Formula; Functional; Remark; Frozen-ion inverse interfacial capacitance [m²/F]; Interface contribution to EOT (frozen ions) [Å]
Pnma LaScO3(100) on Fm-3m Al(110); r2SCAN+rVV10; "an idealized interface; this method failed its lab check"; 0.3; 0.1
Pm-3m BaZrO3(100) on Fm-3m VN(100); r2SCAN+rVV10; "carriers leaked into the film; an idealized interface; this method failed its lab check"; -0.5; -0.2
R-3c AlF3(01-12) on Im-3m W(100); r2SCAN+rVV10; "an idealized interface; this method failed its lab check"; -2.5; -0.9